Within optPBE-vdW, Br3F in Cmc2_1 is found to have a volume of the conventional unit cell of 461.0 Å³ and a number of atoms in the cell of 16.
SrPtGe3 in I4mm was studied in HSE, where its unit-cell volume (10 atoms) equals 205.4 Å³.
cubic BaNbO3 was studied in LDA, where its volume of the conventional unit cell equals 66.38 Å³ and its number of formula units Z equals 1.
Within r²SCAN, F8Na2U in I4/mmm is found to have a unit cell volume of 316.4 Å³ and a number of atoms in the cell of 22.
Within r²SCAN, cobalt(II) aluminate in Fd-3m is found to have a unit-cell volume of 530.3 Å³ and a number of atoms in the cell of 56.
Within r2SCAN+rVV10, CuPS in Pnma is found to have a conventional cell volume (12 atoms) of 205.2 Å³.
BaHf2O6Sn in Pmm2 was studied in r²SCAN, where its unit-cell volume (10 atoms) equals 143.0 Å³.
Within LDA, Sr2SeH2 in I4/mmm is found to have a conventional cell volume of 189.9 Å³ and a number of formula units Z of 2.
Within PET-MAD-S 1.6 (machine-learned potential), P2SeTeY4 in C2/m is found to have a unit cell volume (32 atoms) of 803.5 Å³.
Within SevenNet-l3i5 (machine-learned potential), GaSn2Zr5 in I4/mcm is found to have a cell volume of 697.5 Å³, a number of formula units Z of 4 and a volume per atom of 21.80 Å³.
LaMg2Zn4 in I4/mmm was studied in r²SCAN, where its unit cell volume equals 270.5 Å³, its number of atoms in the cell equals 14 and its volume per atom equals 19.32 Å³.
Within r2SCAN+U+rVV10, CuO4Tc in P6_3mc is found to have a cell volume V (Z = 4) of 316.8 Å³ and a volume per atom of 13.20 Å³.
Within r²SCAN, O6Pb4Rb3Tl in R3 is found to have a unit-cell volume (hexagonal axes, 42 atoms) of 1005 Å³.
Within r2SCAN+U, C4Ni3O12Sr in R32 is found to have a unit-cell volume (hexagonal axes, Z = 3) of 617.4 Å³.
Within r2SCANh, MgO32Sn4Sr23 in Cmmm is found to have a cell volume (Z = 2) of 2036 Å³.
PtNiSi2 in Pmn21 was studied in MACE-MPA-0 (machine-learned potential), where its conventional cell volume (8 atoms) equals 110.4 Å³.